Computed values

r2SCAN and r2SCAN+rVV10 run on As2P (C2/m) finished: static dielectric constant = 10.0
hybrid DFT (HSE06) run on Sr16CrTe15O64 (P2) finished: calculated band gap with spin-orbit coupling = 2.79 eV
r2SCAN+rVV10 run on Rb3PrTb2Te6 (C2/m) (remark: 4f levels left out) finished: energy above hull = 2 meV/atom, density = 5.43 g/cm³, formation energy with spin-orbit coupling = -1.646 eV/atom
r2SCAN+rVV10 run on C10H12N2 (P21/c) finished: mean Bader charge (C) = 0.13 e, mean Bader charge (H) = 0.12 e, mean Bader charge (N) = -1.34 e
r2SCAN+rVV10 run on Ta4Pt3S16 (C2/m) finished: states at Fermi level with spin-orbit coupling = 0.10 per eV per atom, cohesive energy with spin-orbit coupling = 5.02 eV/atom
DFT (r2SCAN) run on Ba2TaO3N (Immm) finished: distance to the next valence band = 0.67 eV
DFT (r2SCAN) run on Pd6Ge2As (10-10) (P-62m), 5.9 Å thick finished: density of states within about 0.2 eV of the Fermi level = 0.433 states/eV per atom
DFT (r2SCAN) run on ZrTaCoNi3 (Cm), Cm order with 33% unlike pairs finished: density of states within about 0.4 eV of the Fermi level = 1.008 states/eV per atom, energy relative to the R3m order = -4.355 meV/atom
DFT-PBEsol run on CmO2 (Fm-3m) finished: lattice constant a = 5.352 Å, density = 12.09 g/cm³, mean distance to the nearest neighbour = 2.318 Å
DFT (r2SCAN) run on MoNi6Al (P4/mmm) finished: colour CIELAB (L*) = 85, colour CIELAB (a*) = 0.00, colour CIELAB (b*) = 2, colour CIELAB (C*) = 2
r2SCAN+rVV10 run on K4Y3NpS8 (R-3m) finished: effective density of valence states at 300 K = 1.1e+20 per cm³, distance to the next valence band of its spin = 0.00 eV, distance to the valence top of the other spin = 1.77 eV
DFT (r2SCAN) run on LiSrAl3N4 (P-1) finished: static dielectric constant = 13.5
r2SCAN+rVV10 with HSE06 band edges run on Ag2O3(110)/hexagonal Si3N4(10-10) junction finished: valence offset (film less substrate) = 0.22 eV, conduction offset (film less substrate) = -3.87 eV
DFT (r2SCAN) run on WFe5 (P4/mmm) finished: permittivity at 633 nm (ε1) = -1.2, permittivity at 633 nm (ε2) = 23
r2SCAN+rVV10 run on CuAl2-type Ta2Ni (I4/mcm), Ru substituting for Ni, 1 in 8 finished: density of states within about 0.4 eV of the Fermi level = 0.828 states/eV per atom
r2SCAN + spin-orbit coupling run on BaSeS2 (P-421m), p-type transport finished: Seebeck coefficient at 300 K (doping 1e+18 per cm³) = 590 μV/K, Seebeck coefficient at 300 K (doping 1e+19 per cm³) = 394 μV/K, Seebeck coefficient at 300 K (doping 1e+20 per cm³) = 209 μV/K, Seebeck coefficient at 300 K (doping 1e+21 per cm³) = 85 μV/K
DFT (r2SCAN) run on BaNiGe (Pnma) finished: plasma energy (a) = 1.3 eV, plasma energy (b) = 2.3 eV, plasma energy (c) = 1.8 eV
r2SCAN+rVV10 run on Bi2Ti4O11(201) on GaSb(110) finished: work of separation = 0.54 J/m², shortest distance across = 1.86 Å
PET-MAD-S 1.6 (machine-learned potential) run on FrKAgAuTe2 (P3m1), superlattice, 1/1 stacking finished: volume = 35.0 Å³/atom
DFT (r2SCAN) run on HfVO4F (C2/m) finished: quadrupole coupling size (V) = 6.94 MHz, highest NQR line (V) = 1.40 MHz, field gradient Vzz (F) = 6.46 ×10²¹ V/m², field gradient's asymmetry (F) = 0.11
r2SCAN+U run on Ba2Fe2O5 (Imma) finished: highest phonon frequency = 810 cm-1, highest longitudinal phonon frequency at gamma = 808 cm-1, mean phonon frequency = 278 cm-1, Debye temperature of the mean phonon frequency = 534 K, widest phonon gap = 63 cm-1, zero point energy = 51.7 meV/atom
r2SCAN+rVV10 run on Cu2CdSnTe3Se (Cm) finished: bulk modulus = 54 GPa
HSE06 + spin-orbit coupling run on orthorhombic perovskite SrHfO3 (Pnma), n-type carriers finished: highest power factor over relaxation time (with a coefficient of at least 100 microvolt per K, 300 K) = 7.5 ×10¹⁰ W/(m K² s), highest power factor over relaxation time (with a coefficient of at least 100 microvolt per K, 600 K) = 29 ×10¹⁰ W/(m K² s)
DFT (r2SCAN) run on Na3HF2 (Immm) finished: energy above hull = 6 meV/atom, cohesive energy = 3.28 eV/atom, density = 2.38 g/cm³
DFT (r2SCAN) run on Pb2HgSnSe4 (P2/m) finished: volume = 27.4 Å³/atom
DFT (r2SCAN) run on V2Ru (001) (I4/mmm), V-terminated, with V beneath finished: work function = 3.87 eV
r2SCAN+rVV10 run on YCu2Sb2O4S2 (I4/mmm) finished: mean Bader basin volume (Y) = 11.7 Å³, mean Bader basin volume (Cu) = 11.6 Å³, mean Bader basin volume (Sb) = 17.5 Å³, mean Bader basin volume (O) = 12.7 Å³, mean Bader basin volume (S) = 21.7 Å³
DFT (r2SCAN) run on La2ZnGa2 (C2/m) finished: log moment slope with log volume = 1.11, hydrostatic bulk modulus = 56.2 GPa
DFT-PBEsol run on Ga3PSb2 (P3m1) (remark: metallic, and in good metals electrons carry most of the heat; the lattice part leaves out scattering by electrons, so may be too high) finished: lowest optical phonon at the zone centre (negative if imaginary) = 40.23 cm⁻¹, mean lattice thermal conductivity at 300 K = 16.16 W/(m K), lattice thermal conductivity across the c axis at 300 K = 16.78 W/(m K), lattice thermal conductivity along the c axis at 300 K = 14.91 W/(m K), mean lattice thermal conductivity at 300 K with a single isotope of each element = 16.45 W/(m K)
DFT-PBEsol run on BaMg2Sb2 (C2/c) (remark: without LO-TO splitting) finished: highest zone-center phonon frequency = 286 cm-1
WC run on InAlPAs (P3m1) finished: volume = 24.5 Å³/atom
DFT (r2SCAN) run on Sc5Si2Sb2 (Cmce) finished: nearest neighbours (Si–Si) = 2.70 Å, nearest neighbours (Sc–Si) = 2.77 Å, nearest neighbours (Sc–Sb) = 2.94 Å